Within PET-OMAD-S (machine-learned potential), HfAgScS4 (Imma) is found to have a formation enthalpy of -1.44 eV/atom.

ZnAg2SiS2Te2 (Fmm2) was studied in DFT-HSE06, where its formation enthalpy equals -0.38 eV/atom.

Within DFT-r2SCAN, Co4Fe3Ge (P4/mmm) is found to have a formation enthalpy of -0.21 eV/atom.

Within DFT-r2SCAN, Rh2MnMo (I4/mmm) is found to have a formation enthalpy of -0.24 eV/atom.

Mn5Li4O10 (P-1) was studied in r2SCAN+U, where its formation enthalpy equals -2.11 eV/atom.

Within DFT-r2SCAN, ReMo6 (C2/m) is found to have a formation enthalpy of 0.03 eV/atom.

Ga5NAs2Sb2 (R3m) was studied in MACE-MPA-0 (machine-learned potential), where its formation enthalpy equals -0.06 eV/atom.

Within r2SCAN+rVV10, Ba4RhAsBr2 (P2/m) is found to have a formation enthalpy of -1.50 eV/atom.